compound & symmetry & functional & formation energy [eV atom⁻¹] \\
\hline
BaCrH8Mg2 & P-3m1, No. 164 & r2SCAN & -0.32 \\
In7AlSb8 & Pmm2 & PBEsol & 0.01 \\